Calculated properties

CrWTa2 (space group P4/mmm, tetragonal)
functional: DFT-r2SCAN
ε′(633 nm): 1.5
imaginary part of the dielectric function at 633 nm: 19

Ti3BaO7(10-1) surface (space group C2/c, monoclinic)
functional: DFT-r2SCAN
surface energy σ: 0.83 J m-2

BaSrAg3 (space group Cmcm), (001) surface, ending in BaSrAg3 over BaSrAg3
functional: DFT-r2SCAN
vacuum work function: 2.83 eV

PdTa2C (space group R-3m, rhombohedral), neutral point defect V(Pd), 28 atoms/cell
functional: r2SCAN+SOC
N(E) within ~0.4 eV of EF: 0.498 states/eV per atom

Pb2Sn2TeS2Se (space group Cm)
functional: PET-OMAD-S (machine-learned potential)
volume: 27.2 Å3/atom

Zn2CuBa2P3 (space group P63/mmc, hexagonal)
functional: DFT-r2SCAN
Ba-projected mean phonon frequency: 91 cm-1
Cu-projected mean phonon frequency: 130 cm-1
Zn-projected mean phonon frequency: 127 cm-1
P-projected mean phonon frequency: 239 cm-1

SnY3C (space group R-3m, rhombohedral)
functional: DFT-r2SCAN
N(E) within ~0.4 eV of EF: 0.413 states/eV per atom

SrS2 (space group I4/mcm, tetragonal), at a temperature of 300 K
functional: DFT-r2SCAN
third-order force as a percentage of the second-order force for classical thermal displacements: 19
4ph percentage of the scattering rate of heat-carrying modes: 7
Wigner coherence term as a percentage of total κL: 3

Ru5Zr2HfSi2 (space group P4/mbm, tetragonal), 99Ru Mössbauer spectrum
functional: DFT-r2SCAN
average Mössbauer isomer shift (IS) referenced to ruthenium metal: -0.26 mm/s

PtLa3O7 (space group Cmcm, orthorhombic)
functional: DFT-r2SCAN
DOS at the Fermi level (SOC included): 0.52 per eV per atom
E_coh with spin-orbit coupling: 6.09 eV per atom

Tb5Sb3 (space group P63/mcm), (10-11) surface, ending in half a plane of Tb over Sb
functional: r2SCAN+rVV10
Δz of surface Tb (positive away from the slab center): -0.31 Å

Sc2InGa4AlAs8 (space group Pm)
functional: DFT-r2SCAN
electron band mass: 0.09 m_e

PbSr3O4 (space group Amm2, orthorhombic)
functional: SevenNet-0 (machine-learned potential)
softest optical mode frequency at q = 0 (negative if unstable): -166.6 cm-1

half-Heusler SnNiTi
functional: r2SCAN's bands fitted to HSE06's (with spin-orbit coupling)
HSE06 band gap of the underlying bands, including spin–orbit coupling: 0.60 eV

Ti4Pt2Si3Ge (space group Amm2)
functional: rev-vdW-DF2
N(E) within ~0.4 eV of EF: 0.640 states/eV per atom

Ba3SnRuO7 (space group I4mm)
functional: PBEsol+DMFT at 600 K, paramagnetic
ratio of the DMFT effective mass to the band mass: 3.29
electronic specific heat coefficient γ per formula unit from dynamical mean-field theory: 32.0 mJ/(mol K²)
DMFT instantaneous local magnetic moment: 1.929 μ_B
long-time local moment from DMFT: 1.41 μ_B
band gap of the paramagnetic state from DMFT: 0.0 eV

Cu9GeV3Se12 (space group Cmm2, orthorhombic), double counting: fixed, bands: pbesol, kelvin: 600
functional: PBEsol+DMFT at 600 K with a fixed double counting
DMFT magnetic-ion character of the band-edge states (lesser of the two edge values, 0 if there is no gap or a broad band defines it): 0.00 %

CrRbP2O7 (space group P21/c, monoclinic)
functional: r2SCAN+U
E_f: -2.56 eV per atom

SnNi2Co15 (space group Cmcm, orthorhombic)
functional: DFT-r2SCAN
ρ: 8.79 g/cc
energy of cohesion: 4.62 eV per atom
density of states at the Fermi level: 0.64 per eV per atom

Pd3MnY2Si4 (space group P-4m2, tetragonal)
functional: DFT-r2SCAN
mean atoms-in-molecules (AIM) basin volume for Y: 15.2 Å³
mean atoms-in-molecules (AIM) basin volume for Mn: 13.1 Å³
mean atoms-in-molecules (AIM) basin volume for Pd: 19.2 Å³
mean atoms-in-molecules (AIM) basin volume for Si: 17.2 Å³

C17H15NNiO5S (space group P-1)
functional: r2SCAN+rVV10
energy above hull (E_hull): 205 meV per atom
energy of cohesion: 5.10 eV per atom
ρ: 1.68 g/cc

Mg2BiO4 (space group Fd-3m, cubic)
functional: DFT-r2SCAN
root-mean-square displacement of Bi along one axis at 298 K: 0.072 Å
root-mean-square displacement of Mg along one axis at 298 K: 0.079 Å
root-mean-square displacement of O along one axis at 298 K: 0.086 Å

AgCs3S2 (space group R-3c, rhombohedral)
functional: r2SCAN+rVV10
electron DOS effective mass: 0.46 m_e
Nc at 300 K: 7.9e+18 cm^-3
splitting between the lowest and second-lowest conduction bands: 0.91 eV
mh: 2.8 m_e
valence-band density-of-states effective mass: 4.0 m_e
NV (300 K): 2e+20 cm^-3

CrN (space group Pmmn, orthorhombic)
functional: DFT-HSE06
calculated electronic band gap: 0.00 eV

Cu2Sc3 (space group P-3m1, trigonal)
functional: OFR2
remark: doubtful: it includes the strain energy of another functional's geometry
E_f: -0.09 eV per atom

InKFr2Sb2 (space group Ibam, orthorhombic)
functional: r2SCAN+rVV10
mean Bader effective charge QB of Fr: 0.69 e
mean Bader effective charge QB of K: 0.72 e
mean Bader effective charge QB of In: 0.40 e
mean Bader effective charge QB of Sb: -1.25 e

FeKCsCl4 (space group P21, monoclinic)
functional: r2SCAN+U+rVV10
energy above hull (E_hull): 44 meV per atom
ρ: 2.95 g/cc

RbHSeO4 (space group P1)
functional: DFT-r2SCAN
Fröhlich polaron constant α of conduction electrons: 4.55
electron polaron binding energy: 164 meV
electron polaron effective mass: 2.0 m_e
⟨ħω_LO⟩: 34 meV

In2TlKBr4 (space group P2/m, monoclinic)
functional: r2SCAN+rVV10
electron DOS effective mass: 0.48 m_e
Nc at 300 K: 8.3e+18 cm^-3
splitting between the lowest and second-lowest conduction bands: 0.23 eV
mh: 0.37 m_e
valence-band density-of-states effective mass: 0.53 m_e
NV (300 K): 9.8e+18 cm^-3

Tl5BrCl4 (space group R-3m, rhombohedral)
functional: r2SCAN+rVV10
nearest-neighbour Tl–Cl distance: 3.18 Å
nearest-neighbour Tl–Br distance: 3.29 Å

Y2PoS2 (space group P-3m1, trigonal)
functional: r2SCAN shifted to the HSE06 gap + SOC
static refractive index n(0): 2.76
clamped-ion dielectric permittivity ε(∞): 7.62
589 nm refractive index: 3.17
long-wavelength refractive-index anisotropy: 0.017
birefringence at 589 nm: 0.144
direct absorption onset at α = 1 μm⁻¹: 2.21 eV

MoCr2Ir5 (space group Fmm2)
functional: DFT-r2SCAN
largest magnetic moment from the spin density integrated over an atomic sphere: 2.50 μ_B
avg. spin splitting (VBM − 1 eV to VBM): 0.071 eV
splitting between spin-up and spin-down bands averaged over the bottom 1 eV of empty states: 0.052 eV
altermagnetic stabilisation energy, min E_other − min EAM: 12 meV per magnetic atom